Computed values

Ca$_4$Au$_4$Bi$_3$As in No. 44
functional: vdW-DF3-opt2
volume of the unit cell (Z = 2): 605.1 Å³
volume per atom: 25.21 Å³

TaNi6Al in P63/mmc
functional: r2SCAN
volume of the unit cell (16 atoms): 183.0 Å³
volume per atom: 11.44 Å³

MgIr2 in P63/mmc
functional: r2SCAN
volume of the conventional unit cell: 193.9 Å³
number of atoms in the cell: 12

InAg2SnBi in C2/m
functional: HSE06
unit cell volume (20 atoms): 509.5 Å³

SeOF$_2$ in No. 29
functional: HSE06+D3(BJ)
unit-cell volume: 258.2 Å³
number of formula units Z: 4

K$_5$AuO$_2$Te in No. 123
functional: r2SCAN
unit-cell volume (Z = 1): 267.3 Å³

MnFeSi8 in Cmmm
functional: HSE12
remark: doubtful
unit cell volume: 286.9 Å³
number of formula units Z: 2

Pb$_3$GeSn$_2$ in No. 44
functional: r2SCAN
cell volume: 435.8 Å³
number of formula units Z: 2

Fe$_5$Ir$_7$ in No. 65
functional: PBEsol
remark: not the ground state
unit cell volume (Z = 2): 305.3 Å³
volume per atom: 12.72 Å³

Bi$_2$MgAlO$_6$ in No. 14
functional: r2SCAN
cell volume (Z = 2): 227.6 Å³
volume per atom: 11.38 Å³

LiRuCuSi in No. 166
functional: r2SCAN
volume of the conventional unit cell (hexagonal axes, 24 atoms): 279.8 Å³

PrNi$_2$B$_2$C in No. 139
functional: SevenNet-l3i5 (machine-learned potential)
volume of the unit cell (12 atoms): 138.2 Å³

Rh2SrBaO6 in P3m1, no. 156
functional: PBEsol
cell volume V: 137.4 Å³
number of formula units Z: 1

Ge$_2$B$_2$O$_7$ in No. 2
functional: r2SCAN
unit cell volume (Z = 1): 99.11 Å³

Mg$_3$Hg$_3$S$_5$Se in No. 156
functional: PET-OMat-S (machine-learned potential)
volume of the unit cell (Z = 1): 307.0 Å³
volume per atom: 25.58 Å³

A7 Sb
functional: r2SCAN+D3(BJ)
unit-cell volume (hexagonal axes, 6 atoms): 182.9 Å³
volume per atom: 30.48 Å³

AgGe$_2$P$_3$ in No. 44
functional: HSE06
unit-cell volume: 250.8 Å³
number of formula units Z: 2

Ag$_2$ZnGeSe$_3$Te in No. 8
functional: PET-OMat-S (machine-learned potential)
conventional cell volume: 434.0 Å³
number of formula units Z: 2

ZnMnO$_2$(OH)$_2$ in No. 6
functional: r2SCAN+rVV10
conventional cell volume: 69.76 Å³
number of atoms in the cell: 8
volume per atom: 8.720 Å³

YSc$_2$Zr in No. 166
functional: r2SCAN
unit cell volume (hexagonal axes): 316.2 Å³
number of atoms in the cell: 12

Sn4Te3S in R-3m
functional: r2SCAN+rVV10
volume of the unit cell (hexagonal axes): 710.4 Å³
number of atoms in the cell: 24
volume per atom: 29.60 Å³

LaPt$_6$B$_4$ in No. 191
functional: LDA
volume of the unit cell: 165.3 Å³
number of atoms in the cell: 11

AuInGe in No. 216
functional: PET-OMAD-S (machine-learned potential)
unit cell volume (Z = 4): 261.9 Å³
volume per atom: 21.82 Å³

Ni2Ir4GaAl in P4/mmm
functional: MACE-MPA-0 (machine-learned potential)
unit cell volume: 106.6 Å³
number of atoms in the cell: 8

Zr2Al3 in Fdd2
functional: r2SCAN
unit cell volume (40 atoms): 744.4 Å³
volume per atom: 18.61 Å³

spinel CdIn2O4 in Fd-3m
functional: MACE-MPA-0 (machine-learned potential)
conventional cell volume: 809.5 Å³
number of atoms in the cell: 56

InGaSe2 in R3m
functional: PBE+D4
cell volume (hexagonal axes): 322.1 Å³
number of formula units Z: 3

NbRuIrCu in No. 47
functional: vdW-DF3-opt2
volume of the unit cell (Z = 1): 56.63 Å³
volume per atom: 14.16 Å³

TaMn$_2$B in No. 63
functional: MACE-MPA-0 (machine-learned potential)
unit-cell volume (16 atoms): 179.4 Å³

Mn$_3$Zn in No. 59
functional: r2SCAN
volume of the conventional unit cell: 115.7 Å³
number of atoms in the cell: 8

NbCoP in No. 189
functional: PBEsol
volume of the unit cell: 112.7 Å³
number of formula units Z: 3

Ta3Ge2Si4 in C222
functional: optB88-vdW
volume of the conventional unit cell (18 atoms): 279.8 Å³